Calculated properties

YBiTe3 (space group R3m) was studied in HSE06+D3, where its volume of the conventional unit cell (hexagonal axes) equals 480.3 Å³ and its number of formula units Z equals 3.
Within PBEsol, Ta₄Co₇Ni (space group C2/m) is found to have a volume of the conventional unit cell (Z = 2) of 293.2 Å³.
Within r2SCAN+U, KIn₂NpI₆ (space group R3) is found to have a volume of the conventional unit cell (hexagonal axes) of 1448 Å³ and a number of formula units Z of 3.
ScTiCo₂ (space group Fm3̄m) was studied in r²SCAN, where its volume of the conventional unit cell equals 229.6 Å³, its number of atoms in the cell equals 16 and its volume per atom equals 14.35 Å³.
Within HSE06, Ca(SCN)₂ (space group C2/c) is found to have a volume of the conventional unit cell of 496.7 Å³, a number of formula units Z of 4 and a volume per atom of 17.74 Å³.
Cs₂LiTiSb₂ (space group Ibam) was studied in r2SCAN+rVV10, where its volume of the conventional unit cell equals 829.2 Å³, its number of formula units Z equals 4 and its volume per atom equals 34.55 Å³.
CsHoGeSe₃ (space group P2₁/m) was studied in r2SCAN+rVV10, where its volume of the conventional unit cell equals 382.2 Å³ and its number of atoms in the cell equals 12.
YMnF₆ (space group P4₂/mcm) was studied in PBE+U, where its volume of the conventional unit cell (16 atoms) equals 198.9 Å³.
Within r²SCAN, Cu2Al (space group I41/amd) is found to have a volume of the conventional unit cell of 296.9 Å³, a number of formula units Z of 8 and a volume per atom of 12.37 Å³.
Within PBE, ScInN₂ (space group R3̄m) is found to have a volume of the conventional unit cell (hexagonal axes) of 147.4 Å³ and a number of formula units Z of 3.
Within r²SCAN, Ga2S3 (space group I-4) is found to have a volume of the conventional unit cell (Z = 8) of 920.8 Å³.
Within LDA, Zn₂GaSe₃Cl (space group P1) is found to have a volume of the conventional unit cell of 637.3 Å³, a number of formula units Z of 4 and a volume per atom of 22.76 Å³.
Co₂Zn₂Ge (space group P3̄m1) was studied in SCAN, where its volume of the conventional unit cell (5 atoms) equals 65.24 Å³.
Within r²SCAN, Ag₃CdHg₂P₃S₁₂ (space group C2) is found to have a volume of the conventional unit cell of 1028 Å³ and a number of atoms in the cell of 42.
TaVC (space group Cm) was studied in SCAN+rVV10, where its volume of the conventional unit cell equals 219.8 Å³, its number of formula units Z equals 6 and its volume per atom equals 12.21 Å³.
Hg2At3Br (space group Cm) was studied in PET-MAD-S 1.6+D3(BJ) (machine-learned potential), where its volume of the conventional unit cell (Z = 4) equals 962.8 Å³ and its volume per atom equals 40.12 Å³.
Within r²SCAN, Li₂PtH₄ (space group I4/mmm) is found to have a volume of the conventional unit cell (Z = 2) of 132.7 Å³ and a volume per atom of 9.478 Å³.
Within PBEsol, GeSi₃ (space group R3m) is found to have a volume of the conventional unit cell (hexagonal axes) of 247.7 Å³, a number of formula units Z of 3 and a volume per atom of 20.64 Å³.
Within r2SCAN+rVV10, ordered RbNiBr₁.₅Cl₁.₅ (space group P6₃/mmc) is found to have a volume of the conventional unit cell of 514.6 Å³ and a number of atoms in the cell of 20.
Within EAM (force field), Co₂Al (space group P3̄m1) is found to have a volume of the conventional unit cell (Z = 2) of 74.19 Å³.
NbRuP (space group Pnma) was studied in MACE-MPA-0 (machine-learned potential), where its volume of the conventional unit cell equals 172.0 Å³, its number of atoms in the cell equals 12 and its volume per atom equals 14.34 Å³.
Within r²SCAN, PtPd (space group P6̄m2) is found to have a volume of the conventional unit cell of 30.32 Å³, a number of atoms in the cell of 2 and a volume per atom of 15.16 Å³.
Within LDA, B1 YAs is found to have a volume of the conventional unit cell (Z = 4) of 184.2 Å³.
GeS₂ (space group Pna2₁) was studied in r²SCAN, where its volume of the conventional unit cell equals 287.6 Å³ and its number of formula units Z equals 4.